Simulation summary

Ba2NiPdO6 (P-3m1) by PBEsol (remark: doubtful) => direction-averaged hole mass mh (harmonic mean) 2.067 m_0
C14H24Si2 (C2/m), at 1.5 GPa by r2SCAN+D3(BJ) (remark: doubtful) => direction-averaged hole mass mh (harmonic mean) 2.253 m_0
Na2ZnSiSe4 (I-4), at 2 GPa by PBEsol => direction-averaged hole mass mh (harmonic mean) 0.458 m_0, c11 77.70 GPa, c12 33.62 GPa, c13 33.14 GPa, c33 30.91 GPa
LiZnSeH (R-3m) by r2SCAN => direction-averaged hole mass mh (harmonic mean) 0.543 m_0
MgCu2SiSe4 (I-42m) by BEEF-vdW => direction-averaged hole mass mh (harmonic mean) 0.354 m_0
In2Ga2Al3As7 (R3m) by r2SCAN => direction-averaged hole mass mh (harmonic mean) 0.179 m_0
Rb2Ca2H4ClF (I4/mmm) by PBEsol => direction-averaged hole mass mh (harmonic mean) 0.769 m_0
CdInSbSe (R3m) by TASK => direction-averaged hole mass mh (harmonic mean) 0.134 m_0
Pd2TeSeO6 (Cm), uniaxially strained by +2% along [010] by mBEEF (remark: doubtful) => direction-averaged hole mass mh (harmonic mean) 2.444 m_0
CsHS (P21/m) by PBEsol+D4 (remark: doubtful) => direction-averaged hole mass mh (harmonic mean) 1.071 m_0
CsKS2 (Imm2) by r2SCAN+D3(BJ) (remark: doubtful) => direction-averaged hole mass mh (harmonic mean) 2.334 m_0
In3Ga2Al2P7 (I-4m2) by r2SCAN => direction-averaged hole mass mh (harmonic mean) 0.277 m_0
MgSbSe2I (C2/m) by r2SCAN => direction-averaged hole mass mh (harmonic mean) 0.712 m_0
MgAl2Se4 (I-4) by HSE06 (remark: doubtful) => direction-averaged hole mass mh (harmonic mean) 1.029 m_0
In2Te2ClBr (Cm) by r2SCAN+D3(BJ) => direction-averaged hole mass mh (harmonic mean) 1.272 m_0
C6H8N2Se2 (P21/c) by PBEsol+D3 => direction-averaged hole mass mh (harmonic mean) 2.708 m_0
K2BaSrI6 (C2/m) by LDA => direction-averaged hole mass mh (harmonic mean) 1.121 m_0
NbVO5 (P4/nmm), uniaxially strained by +2% along [001] by PBEsol => direction-averaged hole mass mh (harmonic mean) 2.115 m_0
K2ZrF4Br2 (I4/mmm) by LDA (remark: doubtful) => direction-averaged hole mass mh (harmonic mean) 0.709 m_0
CaTiIrAl (F-43m) by N12 (remark: doubtful) => direction-averaged hole mass mh (harmonic mean) 1.020 m_0
C6H4ClNO (P21), ε_biax = +2% in the (100) plane, all other strains zero by rev-vdW-DF2 (remark: doubtful) => direction-averaged hole mass mh (harmonic mean) 3.293 m_0
CuScCl4 (I-4) by PBEsol (remark: doubtful: two programs disagree under PBEsol) => direction-averaged hole mass mh (harmonic mean) 9.018 m_0, Poisson's ratio (Voigt–Reuss–Hill average) 0.192
CdSn2Br6 (C2/m) by HSE06 => direction-averaged hole mass mh (harmonic mean) 0.734 m_0
rock-salt ZnO, uniaxially strained by -1.5% along [111] by HSEsol (remark: doubtful) => direction-averaged hole mass mh (harmonic mean) 0.733 m_0; vs lab value: unstrained ZnO (wurtzite, P63mc): hole mass = 0.58 m_e
ScOCl (Pmmn) by r2SCAN+D3(BJ) => direction-averaged hole mass mh (harmonic mean) 0.921 m_0, Voigt–Reuss–Hill shear modulus 27.93 GPa, aggregate Young's modulus Y (VRH) 68.31 GPa, Poisson's ratio (Voigt–Reuss–Hill average) 0.223
Mg2CdSe3 (Cc) by r2SCAN => direction-averaged hole mass mh (harmonic mean) 0.483 m_0
CaOF (C2/m) by r2SCAN (remark: doubtful) => direction-averaged hole mass mh (harmonic mean) 7.571 m_0
AgSnCl3 (R-3) by MGGAC => direction-averaged hole mass mh (harmonic mean) 1.756 m_0
ZnIn2Se4 (P-42m) by vdW-DF3-opt1 => direction-averaged hole mass mh (harmonic mean) 0.245 m_0, Voigt–Reuss–Hill shear modulus 20.34 GPa, aggregate Young's modulus Y (VRH) 52.18 GPa, c11 55.74 GPa, c12 31.73 GPa
Gd3CuO6 (P-1) by r2SCAN (remark: doubtful) => direction-averaged hole mass mh (harmonic mean) 1.377 m_0
CuAgBi2O4 (C2/m) by OFR2 (remark: doubtful) => direction-averaged hole mass mh (harmonic mean) 2.011 m_0
BiSbSSe2 (Cm) by LDA => direction-averaged hole mass mh (harmonic mean) 0.495 m_0